GeZr₃ (P4₂/n, No. 86), at 300 K; r2SCAN (remark: metallic, and in good metals electrons carry most of the heat; the lattice part leaves out scattering by electrons, so may be too high); phonon thermal conductivity: 4.4 W m-1 K-1; kL (no isotope scattering): 4.5 W m-1 K-1; κL at 100 nm grain size: 2.9 W m-1 K-1; lattice contribution to the thermal diffusivity: 2.3 mm²/s; ρc_v: 1.87 MJ/(m³ K); mode-heat-capacity-weighted average anharmonic linewidth as a percentage of frequency: 0.59
CrI₄Mn (C2/m, No. 12); r²SCAN+U+rVV10; modulus of the chromium nuclear quadrupole coupling e²Qq/h: 32.4 MHz; max. NQR freq. (Cr): 16.2 MHz
FeLiSe₂ (P1, No. 1); HSE06; calculated direct band gap: 1.90 eV
Zr3PbC (Cmcm), -0.8% biaxial strain in the (010) plane; r2SCAN; DOS within ~0.2 eV of EF: 0.446 states/eV per atom; energy difference ΔE with respect to the unstrained lattice: 1.411 meV atom⁻¹; mean in-plane normal stress in the tension-positive convention: -1.366 GPa
Hg2P2O7·2H2O (P-1), interstitial Hg, in equilibrium with the phases into which the crystal would decompose; r²SCAN with HSE06 band edges (remark: further charges may be stable); E_form at the VBM (q = +2): -2.19 eV; E_form at the VBM (q = +1): 0.23 eV; E_form at the VBM (q = 0): 1.73 eV
AgFeZn₄ (P4/mmm, No. 123); r2SCAN; Vzz(Fe): 5.79 ×10²¹ V/m²; EFG asymmetry parameter η at the Fe site: 0.00; Vzz(Ag): 3.55 ×10²¹ V/m²; EFG asymmetry parameter η at the Ag site: 0.00
Zr2SiGeO8 (Pmma); SevenNet-0 (machine-learned potential); E_f: -2.62 eV per atom
rhombohedral BaGeF₆ (112̄0) with a trigonal ZrS₂ (0001) overlayer; r²SCAN+rVV10; interfacial work of separation: 0.211 J m-2; minimum interfacial distance: 2.85 Å; interface dipole: 0.0426 eV
FeGaLa₂O₆ (P2₁/c, No. 14); r²SCAN+U and HSE06; largest ωLO among the polar modes: 655 cm^-1
Fe2Pt (C2/m); r2SCAN; stiffness coefficient c44: 47.8 GPa; stiffness coefficient c55: 46.5 GPa; stiffness coefficient c66: 67.2 GPa; stiffness coefficient c15: 18.9 GPa; stiffness coefficient c25: -1.5 GPa; stiffness coefficient c35: -17.8 GPa
CoPt₂ (I4₁/amd, No. 141); r2SCAN; Vzz(Co): -3.87 ×10²¹ V/m²; modulus of the cobalt nuclear quadrupole coupling e²Qq/h: 39.3 MHz; max. NQR freq. (Co): 8.36 MHz
Zn5Se4Te (I-4m2), +1% biaxial strain in the (100) plane; Stillinger-Weber (force field); energy difference ΔE with respect to the unstrained lattice: 1.894 meV atom⁻¹; mean in-plane normal stress in the tension-positive convention: 1.252 GPa